stannite-type Ag₂ZnGeS₄ by vdW-DF-cx -> theoretical energy band gap 0.47 eV; vs expt.: band gap = 2.5 eV (tetragonal)